DFT results

formula & space group & method & result \\
\hline
La$_{6}$O$_{8}$(O$_{2}$) & C2/m & r²SCAN & volume of the unit cell 517.8 Å³; number of atoms in the cell 32 \\
BiS$_{2}$ & C2/c & vdW-DF3-opt1 & volume of the unit cell 591.7 Å³; number of atoms in the cell 24 \\
BaBi$_{2}$O$_{4}$ & Cmcm & MACE-MPA-0 (machine-learned potential) & volume of the unit cell (Z = 4) 502.8 Å³; volume per atom 17.96 Å³ \\
Sc2SnO2 & I4/mmm & GGA-PBEsol & volume of the unit cell (Z = 2) 166.3 Å³ \\